Computed values

* tetragonal Na₃SbS₄: LDA cell volume V (Z = 2) 341.6 Å³, volume per atom 21.35 Å³